Computed values

r2SCAN predicts that Mg<sub>4</sub>In<sub>3</sub> (I4/mmm, No. 139) has a volume of the unit cell (Z = 2) of 327.5 Å³ and a volume per atom of 23.39 Å³. r2SCAN predicts that Na3PS2Se2 (Fmm2) has a volume of the conventional unit cell of 735.5 Å³, a number of formula units Z of 4 and a volume per atom of 22.98 Å³. r2SCAN+rVV10 gives Lu<sub>5</sub>Se<sub>6</sub>S<sub>2</sub> (P4<sub>3</sub>32, No. 212) a volume of the unit cell of 1376 Å³ and a number of atoms in the cell of 52. PBE predicts that CaOsO2S (P4/mmm) has a volume of the conventional unit cell (5 atoms) of 78.55 Å³. PET-MAD-S 1.6 (machine-learned potential) gives Ag<sub>2</sub>In<sub>2</sub>SSe<sub>3</sub> (C2, No. 5) a cell volume V (16 atoms) of 428.8 Å³ and a volume per atom of 26.80 Å³. PBEsol gives Sr<sub>2</sub>CuO<sub>3</sub> (Immm, No. 71) a unit cell volume (12 atoms) of 171.3 Å³. optB86b-vdW gives (SF<sub>3</sub>)(BF<sub>4</sub>) (Pnma, No. 62) a cell volume V of 464.4 Å³, a number of atoms in the cell of 36 and a volume per atom of 12.90 Å³. PBE predicts that W<sub>3</sub>GaC (Pm-3m, No. 221) has a volume of the conventional unit cell of 71.71 Å³ and a number of atoms in the cell of 5. PET-OMat-S (machine-learned potential) gives UVC<sub>2</sub> (Pnma, No. 62) a volume of the conventional unit cell of 190.8 Å³ and a number of atoms in the cell of 16. HSE06 predicts that Bi<sub>2</sub>SbTe<sub>4</sub> (Imma, No. 74) has a unit cell volume of 977.5 Å³, a number of atoms in the cell of 28 and a volume per atom of 34.91 Å³. SevenNet-l3i5 (machine-learned potential) predicts that Ag<sub>8</sub>Ni (I4/mmm, No. 139) has a volume of the unit cell of 312.3 Å³ and a number of atoms in the cell of 18. r2SCAN+rVV10 predicts that LiTlGe<sub>2</sub>Cl<sub>6</sub> (C2/c, No. 15) has a volume of the conventional unit cell of 1094 Å³ and a number of formula units Z of 4. r2SCAN gives Fe7InN2 (Fm-3m) a volume of the conventional unit cell of 456.0 Å³, a number of formula units Z of 4 and a volume per atom of 11.40 Å³. r2SCAN gives Au<sub>6</sub>InSn (P-6m2, No. 187) a cell volume V of 150.0 Å³ and a number of atoms in the cell of 8. r2SCAN gives ZrNb2 (P-3m1) a volume of the conventional unit cell of 58.59 Å³, a number of formula units Z of 1 and a volume per atom of 19.53 Å³. BEEF-vdW gives CuCoSnSe4 (Imma) a unit-cell volume of 614.7 Å³ and a number of formula units Z of 4.